* YZr2Ru [#71]: r2SCAN heat of formation -0.3 eV per atom
* La5O2NS4 [#12], C_O defect, 4i site, fractional coordinates 0.5, 0, 0.09, growth regime where this defect forms most readily: r2SCAN with HSE06 band edges (remark: further charges may be stable) charge-state +1 formation energy (E_F at the VB maximum) 2.42 eV, charge-state 0 formation energy (E_F at the VB maximum) 3.43 eV, charge-state -1 formation energy (E_F at the VB maximum) 4.49 eV, charge-state -2 formation energy (E_F at the VB maximum) 6.08 eV